Calculated properties

cubic Cu$_{3}$TaTe$_{4}$ (P$\bar{4}$3m) / r2SCAN+rVV10 / unit cell volume: 205.4 Å³ / number of atoms in the cell: 8 / volume per atom: 25.68 Å³
monoclinic Hf$_{2}$CoIn (C2/m) / r2SCAN / unit cell volume: 307.8 Å³ / number of atoms in the cell: 16
tetragonal ScZnAg$_{2}$ (P4mm) / vdW-DF2 / unit cell volume: 78.86 Å³ / number of formula units Z: 1
cubic Cs$_{2}$RbAsF$_{6}$ (Fm$\bar{3}$m) / PET-MAD-S 1.6 (machine-learned potential) / unit cell volume (40 atoms): 837.3 Å³ / volume per atom: 20.93 Å³